DFT results

When monoclinic Y₆BiSb₃As₂ (C2/m, No. 12) is calculated with r2SCAN+rVV10, the elastic tensor component C46 is -9.3 GPa.
When Hf2TiTe4 (C2/m) is calculated with r2SCAN+rVV10, the elastic tensor component C44 is 51.6 GPa, the elastic tensor component C55 is 37.6 GPa, the elastic tensor component C66 is 44.0 GPa, the elastic tensor component C15 is -20.7 GPa, the elastic tensor component C25 is 9.5 GPa and the elastic tensor component C35 is 11.8 GPa.
When hexagonal LaAuSb (P6₃/mmc, No. 194) is calculated with r2SCAN+rVV10, the elastic tensor component C11 is 135 GPa, the elastic tensor component C12 is 68.2 GPa, the elastic tensor component C13 is 46.4 GPa, the elastic tensor component C33 is 95.7 GPa and the elastic tensor component C44 is 48.4 GPa.
When orthorhombic Ca₅Al₂Ge₂N₈ (Pbcn, No. 60) is calculated with r²SCAN, the elastic tensor component C11 is 227 GPa, the elastic tensor component C12 is 89.4 GPa, the elastic tensor component C13 is 61.0 GPa, the elastic tensor component C22 is 245 GPa, the elastic tensor component C23 is 69.4 GPa and the elastic tensor component C33 is 240 GPa.